- Y₃Pd₂Zn intermetallic (No. 123): DFT-r2SCAN Y 4d projected DOS at the Fermi level (states/eV per Y atom) 0.73, Pd 4d projected DOS at the Fermi level (states/eV per Pd atom) 0.19, Zn 3d projected DOS at the Fermi level (states/eV per Zn atom) 0.014
- trigonal NiTe₂(0001) on top of rhombohedral CaCO₃(0001): r2SCAN+rVV10 (remark: this method failed a lab check: work of separation) work of separation per unit area 0.251 J m-2